Computed values

C6H6N2S (P21/c) by r²SCAN+rVV10 → distance to the convex hull 187 meV atom⁻¹, cohesive energy E_c 4.89 eV atom⁻¹, density 1.49 g/cm³
Tl3LaSm2S6 (C2/m) by r²SCAN+rVV10 (remark: 4f levels left out) → distance to the convex hull 5 meV atom⁻¹, density 6.27 g/cm³, formation enthalpy with spin-orbit coupling -1.680 eV atom⁻¹
KBiCrCl6 (C2/c, No. 15) by r²SCAN+U+rVV10 → distance to the convex hull 46 meV atom⁻¹, density 3.22 g/cm³, formation enthalpy with spin-orbit coupling -1.410 eV atom⁻¹
RbBiCl14 (P1) by r²SCAN+rVV10 → distance to the convex hull 47 meV atom⁻¹, cohesive energy E_c 2.06 eV atom⁻¹, density 2.85 g/cm³, formation enthalpy with spin-orbit coupling -0.675 eV atom⁻¹
Ni5PdBr12 (C2/m, No. 12) by r²SCAN+U+rVV10 → distance to the convex hull 12 meV atom⁻¹, density 5.23 g/cm³
Na2SrPuS4 (P2/m, No. 10) by r²SCAN → distance to the convex hull 37 meV atom⁻¹, cohesive energy E_c 4.23 eV atom⁻¹, density 4.31 g/cm³, formation enthalpy with spin-orbit coupling -1.858 eV atom⁻¹
C13H8ClNO4 (Cc, No. 9) by r²SCAN+rVV10 → distance to the convex hull 400 meV atom⁻¹, cohesive energy E_c 5.20 eV atom⁻¹, density 1.57 g/cm³
Cs2TeI2Cl4 (I4/mmm, No. 139) by r²SCAN+rVV10 → distance to the convex hull 18 meV atom⁻¹, cohesive energy E_c 2.73 eV atom⁻¹, density 4.07 g/cm³, formation enthalpy with spin-orbit coupling -1.369 eV atom⁻¹
Y4Ga2O9 (Pbcn, No. 60) by r²SCAN → distance to the convex hull 59 meV atom⁻¹, cohesive energy E_c 6.43 eV atom⁻¹, density 5.18 g/cm³
Li2MnZr6Cl15 (I4/mmm, No. 139) by r²SCAN → distance to the convex hull 0.0 meV atom⁻¹, cohesive energy E_c 4.43 eV atom⁻¹, density 3.40 g/cm³
Y2Cr2O7 (C2/m, No. 12) by r²SCAN+U → distance to the convex hull 107 meV atom⁻¹, density 4.19 g/cm³
CdGaPS (R3m, No. 160) by r²SCAN → distance to the convex hull 39 meV atom⁻¹, cohesive energy E_c 3.19 eV atom⁻¹, density 4.52 g/cm³
ordered In0.25Ga0.75N (P3m1, No. 156) by r²SCAN → distance to the convex hull 64 meV atom⁻¹, cohesive energy E_c 4.21 eV atom⁻¹, density 6.37 g/cm³
C19H13NO (P-1, No. 2) by r²SCAN+rVV10 → distance to the convex hull 178 meV atom⁻¹, cohesive energy E_c 5.46 eV atom⁻¹, density 1.45 g/cm³
SrCr(PO4)2 (C2/m, No. 12) by r²SCAN+U → distance to the convex hull 11 meV atom⁻¹, density 3.68 g/cm³
Sc2HfS5 (Cmcm, No. 63) by r²SCAN → distance to the convex hull 76 meV atom⁻¹, cohesive energy E_c 5.62 eV atom⁻¹, density 3.76 g/cm³, formation enthalpy with spin-orbit coupling -1.972 eV atom⁻¹